Computed values

crystal	space group	method	result
CaMnO(SeO3)	P-1	r2SCAN+U	unit cell volume (Z = 8) 821.5 Å³
α-quartz GeO₂	No. 154	MACE-MPA-0 (machine-learned potential)	volume of the conventional unit cell 129.3 Å³; number of formula units Z 3; volume per atom 14.37 Å³
tetragonal Ir₂TaMg	No. 123	OFR2	volume of the unit cell (Z = 1) 61.67 Å³
cubic PbDy₃C	No. 221	r2SCAN	unit cell volume 117.0 Å³; number of atoms in the cell 5
In3AlN2P2	Pm	PBEsol	unit cell volume (8 atoms) 164.7 Å³; volume per atom 20.58 Å³
trigonal MoNbCN	No. 156	r2SCAN	volume of the conventional unit cell (Z = 1) 42.61 Å³
tetragonal Pt₂KP₂	No. 139	r2SCAN	volume of the unit cell 218.1 Å³; number of atoms in the cell 10
ThGeTe	I4/mmm	r2SCAN+rVV10	unit cell volume (12 atoms) 325.1 Å³; volume per atom 27.09 Å³
HgAl2S4	I-4	PET-OMat-S (machine-learned potential)	conventional cell volume (14 atoms) 327.2 Å³
tetragonal Ga₂NiSe₄	No. 111	r2SCAN	conventional cell volume 165.3 Å³; number of atoms in the cell 7; volume per atom 23.62 Å³
rhombohedral Pb₄MgS₅	No. 160	mBEEF	volume of the unit cell (hexagonal axes, Z = 3) 965.8 Å³
orthorhombic AgHS	No. 39	LDA	unit-cell volume (12 atoms) 200.4 Å³